Simulation summary

Lu2Be2SiO7 (P-421m)
functional: r2SCAN
volume of the unit cell (Z = 2): 243.8 Å³

SmAu2Ge2 (I4/mmm)
functional: PBEsol
conventional cell volume: 196.6 Å³
number of atoms in the cell: 10

MgAu2AgAl2 (P-3m1)
functional: r2SCAN
conventional cell volume: 100.7 Å³
number of formula units Z: 1
volume per atom: 16.79 Å³

ordered In0.4Ga0.2Al0.4N (R3m)
functional: HISS
unit cell volume (hexagonal axes, 30 atoms): 370.0 Å³

ordered ScZn0.5Cd0.5Sn (Amm2)
functional: PBEsol
cell volume V (12 atoms): 246.7 Å³

ScIrSi (Pnma)
functional: r2SCAN+rVV10
volume of the conventional unit cell (Z = 4): 189.5 Å³

delafossite CuGaO2 (R-3m)
functional: r2SCANh
unit cell volume (hexagonal axes, Z = 3): 129.7 Å³

Mo2Ni3Si (Amm2)
functional: r2SCAN
volume of the conventional unit cell (Z = 4): 289.0 Å³

Pt5CuAl4 (P4/mmm)
functional: PBEsol
conventional cell volume (10 atoms): 140.7 Å³

ordered W0.75Mo0.25S2 (P-6m2)
functional: PBE+D3(BJ)
cell volume V: 208.4 Å³
number of atoms in the cell: 12

Be2CuScTe4 (Ama2)
functional: PBEsol
volume of the unit cell (Z = 4): 823.6 Å³

ordered W0.75Mo0.25S1.5Se0.5 (P3m1)
functional: PBE+D3(BJ)
unit-cell volume: 215.1 Å³
number of atoms in the cell: 12

wurtzite MgTe (P63mc)
functional: LDA
unit cell volume: 130.0 Å³
number of atoms in the cell: 4

Sr2Pt (Pca21)
functional: PBE
cell volume V: 416.0 Å³
number of atoms in the cell: 12
volume per atom: 34.67 Å³

VHf4S4Se6 (P3m1)
functional: rev-vdW-DF2
unit cell volume: 339.1 Å³
number of atoms in the cell: 15

ordered Cd0.25Hg0.25Zn0.5Te (Pm)
functional: PBEsol
volume of the conventional unit cell: 248.7 Å³
number of atoms in the cell: 8